Calculated properties

Task: estimate the HSE06 result for the Ru_Hf defect in a-La2Hf2O7 (avg. over sites) (remark: this method missed its lab check; a learned potential made the glass).
Answer: vertical transition level (+2 → +1) relative to the valence band maximum 1.71 eV, E_c − E_vert(+2→+1) 3.62 eV, vertical transition level (+1 → 0) relative to the valence band maximum 3.05 eV, E_c − E_vert(+1→0) 2.28 eV, vertical transition level (0 → +1) relative to the valence band maximum 1.11 eV and E_c − E_vert(0→+1) 4.22 eV

Q: What does HSE06 give for the F_i defect in a-SiO2 (avg. over sites) (remark: this method missed its lab check; a learned potential made the glass; HSE06 spreads holes too much in silica)?
A: The vertical transition level (-1 → 0) relative to the valence band maximum is 0.91 eV and the E_c − E_vert(-1→0) is 6.59 eV.